| Formula | Symmetry | Theory | Volume of the unit cell [Å³] | Number of formula units Z | Volume per atom [Å³] |
|---|---|---|---|---|---|
| KTaAs2 | I-42d | rSCAN | 541.6 | 4 | 33.85 |